When Zn8NiCo2 (space group Immm) is calculated with r²SCAN, the main component Vzz of the EFG tensor at Co is 3.64 ×10²¹ V/m², the quadrupole asymmetry parameter for cobalt is 0.11, the absolute value of eQV_zz/h at the cobalt nucleus is 37.0 MHz, the frequency of the uppermost Co NQR line is 7.92 MHz, the main component Vzz of the EFG tensor at Ni is 2.15 ×10²¹ V/m² and the quadrupole asymmetry parameter for nickel is 0.15.
When the (10-10) surface of La3CoAl3Si2 (space group P-62m) (6.1 Å film) is calculated with HSE06, the average DOS within approximately ±0.2 eV of the Fermi level is 0.537 states/eV per atom.
When ordered Ba0.8Sr0.2O (space group I4/m) is calculated with HSE06, the calculated minimum direct energy gap is 3.47 eV, the D_calc is 5.85 g/cc and the signed distance to the hull of all other phases (positive above) is 14 meV/atom.
When SnPb2S3 (space group Imm2) is calculated with r2SCAN+rVV10, the mean Pb Bader volume is 24.2 Å3, the mean Sn Bader volume is 22.6 Å3 and the mean S Bader volume is 27.5 Å3.
When NiRhGe2 (space group Pmc21) is calculated with r²SCAN, the ε″ (interband, 0.5 eV) is 25, the ε″ (interband, 0.75 eV) is 18, the ε″ (interband, 1 eV) is 22, the ε″ (interband, 1.25 eV) is 25, the ε″ (interband, 1.5 eV) is 26 and the ε″ (interband, 2 eV) is 22.
We ran r²SCAN on BiAu2Mg3 (space group P4/mmm) and found that its small-sphere absorption in water over the 400–700 nm range is 12 μm²/μm³ and its small-sphere absorption in water over the 700–1350 nm range is 1.8 μm²/μm³.
We ran r2SCAN+rVV10 on Bi3SbSe2Te4 (space group Pm) and found that its directionally averaged hole effective mass (harmonic mean) is 0.167 mₑ.
When CrRb2Cl2F4 (space group I4/mmm) is calculated with r2SCAN+U, the occupation n_4p per Rb atom is 6.0, the occupied Rb 4p band center relative to the valence band maximum is -8.22 eV, the occupation n_3d per Cr atom is 3.8, the occupied Cr 3d band center relative to the valence band maximum is -3.07 eV, the occupation n_3p per Cl atom is 5.5 and the occupied Cl 3p band center relative to the valence band maximum is -0.79 eV.
When holes in SrTa4O11 (space group P6322) is calculated with HSE06 + SOC, the thermopower S with 1e+18 carriers/cm³ at 600 K is 714 μV K⁻¹, the thermopower S with 1e+19 carriers/cm³ at 600 K is 516 μV K⁻¹, the thermopower S with 1e+20 carriers/cm³ at 600 K is 325 μV K⁻¹ and the thermopower S with 1e+21 carriers/cm³ at 600 K is 167 μV K⁻¹.
When C on P's site in BeSiP2 (space group I-42d) (in the growth that favours it most) is calculated with r2SCAN with HSE06 band edges, the formation energy (EF = Eg/2) is 1.60 eV.
When Mn4OF6 (space group P42/nmc) is calculated with r2SCAN+U, the occupation n_3d per Mn atom is 5.1, the occupied Mn 3d band center relative to the valence band maximum is -2.21 eV, the occupation n_2p per O atom is 5.3, the occupied O 2p band center relative to the valence band maximum is -3.02 eV, the occupation n_2p per F atom is 5.7 and the occupied F 2p band center relative to the valence band maximum is -4.96 eV.
We ran PBEsol on Cu2CrScO4 (space group P2/m) (on the lattice of Cu2CrGaO4) and found that its total magnetic moment per atom is 0.00 Bohr magnetons per atom.